1. Li2SrPbBr6 (space group R3): r2SCAN shifted to the HSE06 gap+SOC direct optical absorption onset E_onset at 1 μm⁻¹ 3.90 eV, calculated E_onset − Eg 0.14 eV, direct optical absorption onset E_onset at 10 μm⁻¹ 3.94 eV, absorption coefficient at 589 nm from direct transitions 0.00 per μm, ideal solar cell efficiency for a 0.5 μm thick absorber with direct absorption only 0.1 %
2. CoFeSe2 (space group P-4m2): r2SCAN+rVV10 energy per unit area required to peel a layer from the bulk 21.7 meV/Å^2, exfoliation energy 79 meV atom⁻¹, work function difference ΔΦ between the two faces of the monolayer 0.21 eV, vertical distance between the top and bottom atoms of a layer 2.95 Å
3. BaPb (space group Cmcm), (001) surface plane, top layer a half-occupied layer of BaPb, then BaPb: r²SCAN displacement of surface barium atoms away from the middle of the slab -0.13 Å, displacement of surface lead atoms away from the middle of the slab -0.23 Å
4. Au4GaSb (space group P-1): r²SCAN spectral width of the indefinite-permittivity range 0.00 eV, interband ε2 averaged over 800–2500 nm 56